DFT results

[r2SCAN+rVV10] Rb2C6O4Br2·2H2O (P21/c), (11-1) surface, ending in Br (out of BrH) over half a plane of Rb2O2, H (out of BrH) and OH: surface energy = 0.26 J/m²